Computed values

At the r2SCAN with HSE06 band edges level, substitutional W on the Sb site in Ga3O14SbSi2Sr3 [P321, #150] shows an E(0/-) - E_VBM of 5.04 eV.
At the DFT (r2SCAN) level, HgIn8 [I4/mmm] shows a volume per atom of 26 Å^3/atom.
At the DFT (r2SCAN) level, GaNi2S2Se [P1, #1] shows an E_hull of 54 meV/atom, a cohesive energy of 3.95 eV atom⁻¹ and a volumetric mass density of 4.89 g/cc.
According to DFT (r2SCAN), HgCd4STe4 [R3m] (+1.6% biaxial strain in the (0001) plane, other dimensions held) has a frequency of the lowest Γ-point optical mode (negative values denote imaginary frequencies) of 18.47 cm^-1.
According to DFT (r2SCAN), BiInNbO6 [P4_2nm, #102] has an interband imaginary permittivity ε″ at 3 eV of 3.5 and an interband imaginary permittivity ε″ at 5 eV of 7.8.
At the r2SCAN+rVV10 level, Rb4SSe [P4/mmm, #123] shows a rigidity modulus of 7 GPa and a Young modulus of 18 GPa.
According to DFT (r2SCAN), B3Nb2 [Cmcm, #63] (temp. 600 K) (remark: metallic, and in good metals electrons carry most of the heat; by r2SCAN, their part is 62 W/(m K) at 300 K; the lattice part leaves out scattering by electrons, so may be too high) has a lattice heat conductivity of 25 W/(m K), a monoisotopic lattice thermal conductivity of 26 W/(m K), a lattice thermal conductivity including grain-boundary scattering (100 nm grains) of 15 W/(m K), a lattice thermal diffusivity of 6.8 mm²/s, an isochoric heat capacity Cv of 3.68 MJ/(m³ K) and a heat-capacity-weighted anharmonic linewidth (% of frequency) of 1.1.
At the r2SCAN+U shifted to the HSE06 gap level, F6InMoRb2 [Fm-3m, #225] shows a direct absorption onset at α = 10 μm⁻¹ of 4.28 eV, an absorption coefficient at 589 nm from direct transitions of 0.00 per μm and an ideal PCE at 0.5 μm absorber thickness (direct transitions only) of 0.0 %.